AgPbSb (F-43m) | PBEsol | min. optical phonon freq. at Γ (imag. as negative) 71.17 cm-1 | average linear CTE at 300 K 18.70 10⁻⁶/K | Gruneisen gamma at 300 K 2.333 | molar heat capacity at constant pressure and 300 K 76.65 J/(mol K) | 298.15 K entropy 155.70 J/(mol K)